Computed values

| compound | space group | system | functional | remark | result | observed |
|---|---|---|---|---|---|---|
| chalcopyrite CdGeP₂ | - | -1% biaxial strain in the (001) plane | DFT (r2SCAN) | without LO-TO splitting | ω_max(Γ) 386 1/cm | - |
| C₁₈H₁₂Br₂O₂ | No. 4 | - | r2SCAN+SOC | - | r2SCAN Eg w/ SOC 2.02 eV | - |
| TaMo intermetallic | No. 11 | - | DFT (r2SCAN) | - | density of states at the Fermi level with spin-orbit coupling 0.54 per eV per atom | - |
| HfNiP (hafnium nickel phosphide) | No. 194 | - | DFT (r2SCAN) | - | Hf 5d PDOS at EF (states/eV/Hf atom) 0.80; Ni 3d PDOS at EF (states/eV/Ni atom) 0.49; P 3p PDOS at EF (states/eV/P atom) 0.091 | - |
| HfCo6Si4 | P-6m2 | - | DFT (r2SCAN) | - | elastic stiffness constant C11 359 GPa; elastic stiffness constant C12 132 GPa; elastic stiffness constant C13 153 GPa; elastic stiffness constant C33 354 GPa; elastic stiffness constant C44 136 GPa | - |
| NiFe₂O₄ (nickel iron oxide) | No. 74 | - | DFT (r2SCAN) | - | net magnetization 0.29 μ_B/atom | NiFe2O4 (inverse spinel, Fd-3m): saturation moment per atom 0.329 μB (extrapolated to 0 K) |
| fergusonite LaNbO4 | C2/c | N on O's site, site 8f at 0.24 0.47 0.18, in the growth that favours it most | r2SCAN with HSE06 band edges | - | ΔHf (EF = E_VBM + Eg/2) 1.79 eV | - |
| LaAu₇Zn₅ intermetallic | No. 44 | - | DFT (r2SCAN) | - | lanthanum 5d occupation number per atom 2.5; centre of gravity of the occupied La 5d states with respect to the Fermi energy -3.24 eV; lanthanum 4f occupation number per atom 0.2; centre of gravity of the occupied La 4f states with respect to the Fermi energy -2.61 eV; gold 5d occupation number per atom 9.7; centre of gravity of the occupied Au 5d states with respect to the Fermi energy -4.80 eV | - |